Q: What does r²SCAN+U give for the (100) surface of CrTiMoO6 (space group P42nm) (ending in 3 O over CrTiMo)?
A: The E_surf is 1.3 J/m2.

Q: What does r2SCAN give for trigonal ZnRhKH6 (space group P312)?
A: The occupation n_3p per K atom is 6.0, the band center ε_3p − E_VBM of occupied K states is -13.25 eV, the occupation n_4d per Rh atom is 8.3, the band center ε_4d − E_VBM of occupied Rh states is -1.95 eV, the occupation n_3d per Zn atom is 10 and the band center ε_3d − E_VBM of occupied Zn states is -5.94 eV.